DFT results

PBEsol+DMFT gives Ti6CN5 in P-31m an electronic heat capacity coefficient γ of 8.86 mJ/(mol K²).

r2SCAN+rVV10 predicts that orthorhombic RbGaTe in Cmcm, #63 has an energy above hull of 99 meV/atom, a cohesive energy of 2.84 eV/atom, a states at Fermi level of 0.05 per eV per atom, an unenhanced Sommerfeld coefficient of 0.36 mJ/(mol K²), a density of 4.59 g/cm³ and a formation energy with spin-orbit coupling of -0.717 eV/atom.

r2SCAN+U gives orthorhombic NiRhO$_2$ in Pmmm, #47 an energy above hull of 176 meV/atom, a states at Fermi level of 0.44 per eV per atom, an unenhanced Sommerfeld coefficient of 4.12 mJ/(mol K²) and a density of 7.46 g/cm³.

PBEsol+DMFT predicts that Ta2NbRe in Fm-3m has an electronic heat capacity coefficient γ of 7.828 mJ/(mol K²).